{"formula": "Nb6Mn3O11", "sg": "P-3m1, no. 164", "case": "Ar_{i}^{0} center, cell size N_atoms = 40", "xc": "r²SCAN+rVV10", "remark": "not the ground state", "net μ_spin per cell [Bohr magnetons]": 30, "largest local spin magnetic moment μ_spin [Bohr magnetons]": 4.424}
{"formula": "MnAl(001)/ZnSnSb2(100) interface", "xc": "r²SCAN+rVV10", "remark": "this method failed a lab check: work of separation", "work of separation W_sep [J m⁻²]": 1.78}